We ran r2SCAN+U on AgNiMoF6 (space group R3) and found that its calculated least direct gap is 2.64 eV. When O3-type CrKO₂ is calculated with HSE06, the calculated least direct gap is 4.92 eV. We ran HSE06 on PtNiS₂ (space group Pmmm, orthorhombic) and found that its calculated least direct gap is 1.15 eV. We ran r²SCAN on NaSi₂O₅H (space group Cc, monoclinic) and found that its calculated least direct gap is 5.18 eV.